Mn2O3 in C2/c by r2SCAN+U -> net spin moment 0.00 Bohr magnetons per atom